DFT results

formula	space group	method	result
L21 Rh₂MnSn	-	MACE-MPA-0 (a learned potential that was trained on PBE), at its own relaxed structure and not DFT's	cell volume V (Z = 4) 250.2 Å³
YIn2GaN4	Pmm2	PET-OMAD-S (machine-learned potential)	cell volume V 119.3 Å³; number of formula units Z 1
Rb₂SrCaCl₆	P2₁/c	r²SCAN+rVV10	cell volume V (20 atoms) 619.8 Å³; volume per atom 30.99 Å³
FeGaGe	F4̄3m	DFT-HSE06	cell volume V (Z = 4) 175.4 Å³
NiFe	Cmmm	PET-OMat-S (machine-learned potential)	cell volume V 134.9 Å³; number of formula units Z 6
CaAl4O7	C2/c	rev-vdW-DF2	cell volume V 603.8 Å³; number of atoms in the cell 48
CaZrGa₂Pb₂	Amm2	PET-MAD-S 1.6 (machine-learned potential)	cell volume V 296.1 Å³; number of atoms in the cell 12; volume per atom 24.67 Å³
InGa₂Al₂P₅	R3m	GFN1-xTB (tight binding)	cell volume V (hexagonal axes, 30 atoms) 679.2 Å³; volume per atom 22.64 Å³
FeCo	P6̄m2	EAM (force field)	cell volume V 22.52 Å³; number of formula units Z 1
CaYPt₄In₂	P6̄m2	N12	cell volume V (8 atoms) 159.7 Å³; volume per atom 19.96 Å³
Ti₆InGe	P6̄m2	MS2	cell volume V 134.3 Å³; number of formula units Z 1
Sn4GeTe5	I4	r²SCAN+rVV10	cell volume V 618.2 Å³; number of atoms in the cell 20; volume per atom 30.91 Å³
Ba₃Sn₂O₇	I4/mmm	DFT-HSE06	cell volume V (Z = 2) 368.6 Å³; volume per atom 15.36 Å³
MgCdHg4S6	Cm	DFT-HSE06	cell volume V 609.3 Å³; number of formula units Z 2; volume per atom 25.39 Å³
Rb₂ZnO₂	Ibam	DFT-PBEsol	cell volume V 370.3 Å³; number of atoms in the cell 20
NaNb₈C₆S₄	P2/m	DFT-r2SCAN	cell volume V 270.9 Å³; number of atoms in the cell 19
Ni₇Sn	P6̄m2	SevenNet-0 (machine-learned potential)	cell volume V 94.42 Å³; number of formula units Z 1
Ca₂HgZnSe₄	R3m	DFT-PBEsol	cell volume V (hexagonal axes) 709.7 Å³; number of formula units Z 3
AgAlSeS	I2₁2₁2₁	DFT (LDA)	cell volume V 347.3 Å³; number of formula units Z 4
cubic gallium(III) nitride	-	DFT-PBEsol	cell volume V 90.91 Å³; number of atoms in the cell 8
GeSi2Se6	P1	DFT-r2SCAN	cell volume V (Z = 1) 269.2 Å³
VAu	P4/nmm	DFT-r2SCAN	cell volume V 61.93 Å³; number of formula units Z 2; volume per atom 15.48 Å³
Hg₄STe₃	R3m	DFT-r2SCAN	cell volume V (hexagonal axes) 793.5 Å³; number of atoms in the cell 24
Heusler LiAg2Sn	Fm-3m	DFT-r2SCAN	cell volume V 291.0 Å³; number of atoms in the cell 16